Calculated properties

With DFT (r2SCAN), we obtain for Ag<sub>5</sub>Sc<sub>6</sub> (Immm) a L* of 69, an a* value of 8, a colour coordinate b* of -1 and a C* value in CIELAB color space of 8.
With DFT (r2SCAN), we obtain for Mo<sub>4</sub>Ta<sub>3</sub>Ti (P4/mmm) a L* of 76, an a* value of 2, a colour coordinate b* of 1 and a C* value in CIELAB color space of 2.